Computed values

Cu3Au(111)/Mo-ended Mo2B(001) was studied in r2SCAN+rVV10, where its work of separation equals 3.89 J m-2, its work of adhesion (capped at twice the metal surface energy) equals 3.26 J m-2, its equilibrium wetting angle θ_eq equals 0 deg and its interfacial separation equals 2.20 Å.
Li on Ca's site in CaSi(BO3)2 (space group R-3) was studied in HSE06 hybrid DFT (remark: further charges may be stable), where its acceptor level (−1/0) above E_v equals 1.00 eV and its acceptor level (−1/0) below E_c equals 6.86 eV.
CsHfHTe2 (space group P21/m, no. 11) was studied in r2SCAN+rVV10, where its formation energy equals -0.94 eV/atom.
The (100) surface plane of Ba3Au4Ga4 (space group Immm, no. 71) (terminated by Ba3Au4Ga4 over Ba3Au4Ga4) was studied in r2SCAN meta-GGA, where its E_vac − E_F equals 3.16 eV.
La3SbTe2 (space group P-3m1) was studied in r2SCAN+rVV10, where its average Bader charge of La equals 1.53 e, its average Bader charge of Sb equals -1.70 e and its average Bader charge of Te equals -1.45 e.
Within r2SCAN meta-GGA, MgPd2Ga5 (space group Immm, no. 71) (remark: elastically unstable) is found to have a single-crystal elastic constant C11 of 77.9 GPa, a single-crystal elastic constant C12 of 67.5 GPa, a single-crystal elastic constant C13 of 84.8 GPa, a single-crystal elastic constant C22 of 158 GPa, a single-crystal elastic constant C23 of 71.7 GPa and a single-crystal elastic constant C33 of 154 GPa.
P-type carriers in yavapaiite-type SrGe(PO4)2 (space group C2/m, no. 12) was studied in HSE06 + SOC, where its Seebeck coefficient S at T = 300 K and doping concentration 1e+18 cm⁻³ equals 657 μV/K, its Seebeck coefficient S at T = 300 K and doping concentration 1e+19 cm⁻³ equals 460 μV/K, its Seebeck coefficient S at T = 300 K and doping concentration 1e+20 cm⁻³ equals 268 μV/K and its Seebeck coefficient S at T = 300 K and doping concentration 1e+21 cm⁻³ equals 100 μV/K.
CsCl-type RhIn (space group Pm-3m, no. 221) (-2% biaxial strain in the (001) plane) was studied in HSE06 hybrid DFT (remark: doubtful), where its total energy per atom referenced to zero strain equals -2.234 meV/atom.
Within r2SCAN meta-GGA, Ti3Mo2Au (space group P4/mmm, no. 123) is found to have a density of states at the Fermi level of 0.92 per eV per atom.
Within HSE06 + SOC, electrons in gamma-BaAlF5 (space group P21) is found to have a (PF/τ)_max (600 K) of 8.1 ×10¹⁰ W/(m K² s) and a (PF/τ)_max (900 K) of 14 ×10¹⁰ W/(m K² s).
Sr2Pt4Ga3Sb (space group P-4m2, no. 115) was studied in r2SCAN meta-GGA, where its single-crystal elastic constant C11 equals 156 GPa, its single-crystal elastic constant C12 equals 58.8 GPa, its single-crystal elastic constant C13 equals 93.0 GPa, its single-crystal elastic constant C33 equals 143 GPa, its single-crystal elastic constant C44 equals 29.6 GPa and its single-crystal elastic constant C66 equals 4.7 GPa.
Within BEEF-vdW, Cu2ZnCdGa2S6 (space group P1, no. 1) (+1.2% biaxial strain in the (001) plane) is found to have a CBM effective mass of 0.13 m0.
V5P3 (space group P63/mcm, no. 193) was studied in r2SCAN meta-GGA, where its average QTAIM atomic volume of V equals 10.0 Å3 and its average QTAIM atomic volume of P equals 16.5 Å3.
Within GGA-PBEsol, full-Heusler FeCo2Ga (-1.5% uniaxial strain along [111]) is found to have a lowest optical-branch frequency at the BZ center (negative for an imaginary mode) of 219.8 cm-1.
Cs2U3O8(TeO3)2 (space group P-1, no. 2) was studied in r2SCAN meta-GGA, where its single-crystal elastic constant C11 equals 108 GPa, its single-crystal elastic constant C12 equals 13.3 GPa, its single-crystal elastic constant C13 equals 16.5 GPa, its single-crystal elastic constant C22 equals 29.0 GPa, its single-crystal elastic constant C23 equals 19.7 GPa and its single-crystal elastic constant C33 equals 43.2 GPa.
Within GGA-PBEsol, TaVTi4Ga2 (space group I4/mmm, no. 139) is found to have a mean density of states in a window of roughly ±0.2 eV centred on E_F of 1.241 states/eV per atom, a spin polarization near E_F of -8.97 %, a VRH shear modulus G of 48.42 GPa, a Hill Young's modulus E_H of 130.3 GPa, an elastic stiffness c11 of 219.9 GPa and an elastic stiffness c12 of 72.41 GPa.